DFT results

| compound | space group | case | functional | remark | result | experiment |
|---|---|---|---|---|---|---|
| Ho<sub>3</sub>CrB<sub>7</sub> | Cmcm, No. 63 | - | r2SCAN | - | elastic constant (C11) 354 GPa; elastic constant (C12) 81.1 GPa; elastic constant (C13) 65.6 GPa; elastic constant (C22) 336 GPa; elastic constant (C23) 82.5 GPa; elastic constant (C33) 400 GPa | - |
| Zr6AgAl | I4/mmm | - | r2SCAN | - | elastic constant (C11) 121 GPa; elastic constant (C12) 68.4 GPa; elastic constant (C13) 98.7 GPa; elastic constant (C33) 117 GPa; elastic constant (C44) 66.8 GPa; elastic constant (C66) 38.7 GPa | - |
| LuPt<sub>2</sub>Si | Pnma, No. 62 | - | r2SCAN | - | shear modulus 65.3 GPa; Young's modulus 174 GPa; Poisson ratio 0.33; density 14.6 g/cm³; hydrostatic bulk modulus 166 GPa; universal anisotropy index 0.39 | - |
| P-1 Mg2V2O7(001) on I-42m Cu2ZnGeS4(110) | - | - | r²SCAN+rVV10 with HSE06 band edges | - | valence offset (film less substrate) -2.78 eV; conduction offset (film less substrate) -0.222 eV | - |
| LaPdCu<sub>2</sub> | R3m, No. 160 | - | HSE06 | - | lowest optical phonon at the zone centre (negative if imaginary) 69.54 cm⁻¹ | - |
| CoNi2Al4 | R-3m | - | rMS-RPBEl | - | density of states within about 0.4 eV of the Fermi level 0.263 states/eV per atom | - |
| BiInTe<sub>2</sub> | R3m, No. 160 | - | r²SCAN with spin–orbit coupling | The undoped crystal's own electrons and holes change the coefficient by 10 μV/K or more up to 10²⁰ per cm³ at 300 K, up to 10²⁰ at 600 K and up to 10²⁰ at 900 K, and the second set's often at heavier doping and lower temperature too. Those values hang on the overlap, and on giving electrons and holes the same relaxation time. r2SCAN can close a real gap. HSE06 gives these bands no gap | undoped conductivity over relaxation time (300 K) 13 ×10¹⁸ per Ω m s; undoped conductivity over relaxation time (600 K) 18 ×10¹⁸ per Ω m s; undoped conductivity over relaxation time (900 K) 27 ×10¹⁸ per Ω m s | - |
| CaZnGe | P6<sub>3</sub>/mmc, No. 194 | niobium dissolved at low concentration | r2SCAN | it replaces Ca | heat of solution at saturation 2.08 eV; change of volume -17.2 Å³ per solute atom; solute moment 1.8 μB | - |
| Hf<sub>2</sub>ZrC<sub>3</sub> | P-3m1, No. 164 | (10-12) surface, Hf<sub>2</sub>ZrC<sub>3</sub> termination above Hf<sub>2</sub>ZrC<sub>3</sub> | r2SCAN | - | surface energy 1.82 J/m2 | - |
| ZnAl2Se4 | I-4 | - | r2SCAN | - | elastic constant (C11) 66.1 GPa; elastic constant (C12) 31.0 GPa; elastic constant (C13) 35.2 GPa; elastic constant (C33) 70.3 GPa; elastic constant (C44) 38.9 GPa; elastic constant (C66) 37.4 GPa | - |
| As2Se | P-3m1 | - | r²SCAN+D4 | - | density 5.51 g/cm³; energy above competing phases 30 meV/atom; states at Fermi level 0.07 per eV per atom | - |
| KEuPdO<sub>3</sub> | C2/m, No. 12 | - | r2SCAN | - | electrons per atom (filled shells, K 3p) 5.9; band centre from the valence band top (filled shells, K 3p) -13.09 eV; electrons per atom (filled shells, Eu 5d) 1.2; band centre from the valence band top (filled shells, Eu 5d) -3.26 eV; electrons per atom (filled shells, Eu 4f) 6.3; band centre from the valence band top (filled shells, Eu 4f) -1.18 eV | - |
| Zr<sub>2</sub>CrAu | Fm-3m, No. 225 | - | PET-OMat-S (machine-learned potential) | - | volume 18.6 Å³/atom | - |
| γ-copper monoiodide | - | on the r2SCAN+rVV10 structure | PBE0 | - | theoretical least direct gap 3.38 eV | band gap = 3.1 eV (approximate value) |
| CrGa<sub>2</sub>Sb<sub>2</sub> | Ibam, No. 72 | (010) surface, 11.7 Å film | TASK | - | density of states within about 0.2 eV of the Fermi level 0.229 states/eV per atom; largest spin moment on one atom 3.444 μB | - |
| GaAlBAs3 | P3m1 | - | PBEsol on HSE06 bands with spin–orbit coupling | - | hole mobility at 300 K (in the basal plane) 1011 cm²/(V s); hole mobility at 300 K (along c) 291.1 cm²/(V s); hole mobility at 300 K (in the strained plane, on average) 1011 cm²/(V s); hole mobility at 300 K (normal to the strained plane) 291.1 cm²/(V s) | - |
| TaTiW2 | Pmma | 4 + 4 superlattice | r2SCAN | - | theoretical band gap 0.00 eV | - |
| Ag2Cl8TlU | P-1 | - | r²SCAN+U | - | energy above hull 54 meV/atom; density 4.20 g/cm³ | - |
| RuCo | P3m1 | Mn substituting for Co (site 1 of 5), 20% Mn | PBEsol | - | lattice constant a 2.614 Å; lattice constant c 20.19 Å; mean distance from the doped site to its 12 nearest neighbours 2.528 Å; change in volume per atom -0.108 % | - |
| Cu<sub>2</sub>ZrSe<sub>3</sub> | P2<sub>1</sub>/m, No. 11 | - | r²SCAN+rVV10 | - | shear modulus 17.9 GPa; Young's modulus 45.5 GPa; Poisson ratio 0.27; density 5.82 g/cm³; hydrostatic bulk modulus 25.8 GPa; universal anisotropy index 4.1 | - |
| Mg<sub>3</sub>Pd<sub>2</sub>Ga | Fd-3m, No. 227 | - | r2SCAN | - | permittivity at 633 nm (ε1) -11; permittivity at 633 nm (ε2) 25 | - |
| pyrochlore calcium pyroantimonate | - | at 300 K | r2SCAN | - | frequency below which heat is carried in 100 nm grains (50%) 109 cm-1; frequency below which heat is carried in 100 nm grains (90%) 292 cm-1 | - |
| Sn3PbSSe2Te | I4/mmm | - | PET-MAD-S 1.6 (machine-learned potential) | - | formation energy -0.42 eV/atom | - |
| CsSmCdSe3 | Cmcm | - | r²SCAN and r²SCAN+rVV10 | - | electronic permittivity 5.16; ionic permittivity 6.29; refractive index 2.27; birefringence 0.327; reflectance below the gap 0.151; electronic polarisability 26.5 Å³ per formula unit | - |